Computed values

NaLi2InF6 (R3) / HSE / unit cell volume (hexagonal axes) 361.0 Å³ / number of atoms in the cell 30 / volume per atom 12.03 Å³
SrSi2 (P6/mmm) / r²SCAN / unit cell volume (3 atoms) 68.16 Å³
MgCdSe2 (R3m) / MACE-MPA-0 (machine-learned potential) / unit cell volume (hexagonal axes) 343.9 Å³ / number of formula units Z 3 / volume per atom 28.66 Å³
ilmenite-type MnTiO3 / r2SCAN+U+rVV10 / unit cell volume (hexagonal axes) 324.6 Å³ / number of atoms in the cell 30 / volume per atom 10.82 Å³
scheelite CaWO4 / r²SCAN / unit cell volume (Z = 4) 311.8 Å³
NaCl-type TlI / PET-OMat-S (machine-learned potential) / unit cell volume 361.0 Å³ / number of formula units Z 4
B2 CoGa (Pm-3m) / DFT-LDA / unit cell volume 22.39 Å³ / number of formula units Z 1
Br (C2/m) / DFT-LDA / unit cell volume 118.2 Å³ / number of atoms in the cell 4
RhCu7 (Fm-3m) / GAM / unit cell volume 411.8 Å³ / number of formula units Z 4
Au2In2Sn (P3m1) / SevenNet-l3i5 (machine-learned potential) / unit cell volume 126.7 Å³ / number of formula units Z 1
GdPd6Bi (P4/mmm) / r²SCAN / unit cell volume 138.4 Å³ / number of formula units Z 1 / volume per atom 17.30 Å³
YLuC3N6 (Cm) / r²SCAN / unit cell volume 273.1 Å³ / number of formula units Z 2